formula  symmetry  theory  volume of the conventional unit cell [Å³]  number of atoms in the cell  volume per atom [Å³]
AgIn<sub>2</sub>BiSe<sub>2</sub>  I-4m2  DFT-LDA  362.7  12  30.22